Calculated properties

PBE predicts that Sr₂NdIn (space group #225) (remark: another spin order may be lower) has a total magnetic moment of 4.42 μB/formula unit.
r2SCAN gives Li₄TiS₄ (space group #121) a magnetic moment per formula unit of 0.00 μB.
PBE gives La₂YbO₄ (space group #166) a net magnetic moment of 0.00 μB per formula unit.
r2SCAN+rVV10 predicts that Cs3BiTe3 (space group Pnma) has a magnetic moment of 0.00 μB/formula unit.
PBEsol gives Co2GeSi (space group Pmn21) a total magnetic moment per formula unit of 0.39 μB.
PBEsol+SOC predicts that TaFeCoPb (space group F-43m) (remark: another spin order may be lower) has a net magnetic moment per formula unit of 2.01 μB.
r2SCAN gives Na₃Cr₄O₈ (space group #160) (remark: the magnetic order is undecided) a magnetic moment of 5.00 μB/formula unit.
PBEsol gives NbAl₃B₈ (space group #191) a net moment of 0.00 μB/formula unit.
r2SCAN gives Sr₂CoSeO₆ (space group #225) a magnetic moment per formula unit of 0.00 μB.
r2SCAN+rVV10 predicts that ZnNbOCl₄ (space group #8) has a magnetic moment of 0.00 μB per formula unit.
r2SCAN predicts that Co3AuN (space group Pm-3m) has a total spin moment of 5.07 μB per formula unit.
r2SCAN gives Ti₆InPb (space group #123) a magnetic moment of 0.61 μB/formula unit.
HSE06 gives MnNb₂Se₆ (space group #12) (remark: not the ground state) a total spin moment of 3.08 μB per formula unit.
r2SCAN+rVV10 predicts that HgS (space group #62) has a total spin moment of 0.00 μB/formula unit.
r2SCAN gives NiCu₅Al₄ (space group #156) (remark: another spin order may be lower) a total magnetic moment of 0.59 μB/formula unit.
PBE predicts that VPt₃BSi₃ (space group #176) (remark: another spin order may be lower) has a magnetic moment per formula unit of 1.41 μB.
r2SCAN predicts that NbRuMo₄ (space group #35) (remark: another spin order may be lower) has a net magnetic moment of 1.04 μB/formula unit.
r2SCAN predicts that BaLuPt₂ (space group #59) has a net moment of 0.00 μB per formula unit.
optPBE-vdW predicts that C₁₈H₁₉F₂FeN₆O₃S₂ (space group #9) (remark: another spin order may be lower) has a total magnetic moment per formula unit of 1.00 μB.
LDA gives FeNbS₂Te₂ (space group #187) (remark: another spin order may be lower) a total spin moment of 0.83 μB per formula unit.
r2SCAN gives EuMgF4 (space group Cmc21) (remark: the magnetic order is undecided) a magnetic moment per formula unit of 7.00 μB.
r2SCAN+U predicts that Na₁₂Co₄SiO₄(CO₃)₄(PO₄)₃ (space group #1) (remark: the magnetic order is undecided) has a magnetic moment of 1.00 μB/formula unit.
WC gives GdTeCl (space group P4/nmm) (remark: other calculations of this phase find no net moment) a net moment of 6.99 μB/formula unit.
r2SCAN gives LaCoB₄ (space group #55) (remark: the magnetic order is undecided) a total spin moment per formula unit of 1.03 μB.
HSEsol predicts that V4O7 (space group P-1) (remark: in its own antiferromagnetic order) has a magnetic moment of 0.00 μB/formula unit.
r2SCAN predicts that CaSc₂S₄ (space group #62) has a total magnetic moment per formula unit of 0.00 μB.
r2SCAN gives RbK₂PuO₅ (space group #71) a magnetic moment per formula unit of 0.00 μB.
PBEsol predicts that Ir₆AgNi (space group #187) (remark: another spin order may be lower) has a net moment of 2.11 μB per formula unit.
r2SCAN+rVV10 gives Y₆FeSb₂ (space group #189) a net moment of 0.54 μB/formula unit.
LAK predicts that MnHgTe₂ (space group #160) (remark: not the ground state) has a magnetic moment of 5.0 μB per formula unit.
r2SCAN+U gives BaCa₂TiO₅ (space group #140) a total spin moment per formula unit of 0.00 μB.
r2SCAN+rVV10 gives TlNi₂S₃ (space group #164) a net magnetic moment of 0.00 μB/formula unit.